* orthorhombic Zr3HgAl (space group Cmmm): PBEsol formation energy -0.3 eV/atom
* tetragonal BaScHO2 (space group P4/mmm): r2SCAN+rVV10 formation energy -2.8 eV/atom
* tetragonal Tl3CoCl5 (space group I4/mcm): r2SCAN+U+rVV10 formation energy -1.1 eV/atom
* tetragonal LiNiF4 (space group I4_1md): r2SCAN+U formation energy -2.3 eV/atom
* Ag2BaSnSe4 (space group I222): r2SCAN formation energy -0.9 eV/atom
* tetragonal PbBrCl (space group P4/nmm): r2SCAN+rVV10 formation energy -1.2 eV/atom
* trigonal La2Os2I (space group P-3m1): r2SCAN+rVV10 formation energy -0.6 eV/atom
* rock salt ZrC (space group Fm-3m): MACE-MPA-0 (machine-learned potential) formation energy -0.9 eV/atom [expt.: formation enthalpy -48.5 kcal/mol (298 K)]
* rhombohedral LiVO3 (space group R3c): PBE formation energy -2.3 eV/atom
* monoclinic SrZnVN3 (space group Cc): BEEF-vdW formation energy -0.7 eV/atom
* orthorhombic NaRhGeO4 (space group Imma): r2SCAN formation energy -1.6 eV/atom
* monoclinic Ag2NiF6 (space group C2/m): r2SCAN+U formation energy -1.6 eV/atom
* orthorhombic Bi4Te3Se3 (space group Pmn2_1): r2SCAN+rVV10 formation energy -0.3 eV/atom
* CsTbZnSe3 (space group Cmcm): r2SCAN+rVV10 formation energy -1.7 eV/atom
* RbZnSF (space group P63mc): r2SCAN formation energy -1.9 eV/atom
* orthorhombic Rb2AuAs (space group Cmcm): r2SCAN+rVV10 formation energy -0.6 eV/atom
* tetragonal YAl2Ge (space group P4/mmm): r2SCAN formation energy -0.4 eV/atom
* trigonal RuPo2 (space group P31m): r2SCAN+rVV10 formation energy 0.0 eV/atom
* nickeline (NiAs) (space group P63/mmc): r2SCAN formation energy -0.3 eV/atom [expt.: formation enthalpy -72 kJ/mol (hexagonal, 298 K)]
* trigonal BiPdTe (space group P-3m1): LDA formation energy -0.3 eV/atom
* orthorhombic NaCu2O3 (space group Pmmn): r2SCAN formation energy -1.0 eV/atom
* rhombohedral Nb4ZnC3 (space group R-3m): r2SCAN formation energy -0.6 eV/atom
* monoclinic TlV3O8 (space group Pc): r2SCAN formation energy -2.3 eV/atom
* rhombohedral LiPd2Al4 (space group R-3m): r2SCAN formation energy -0.7 eV/atom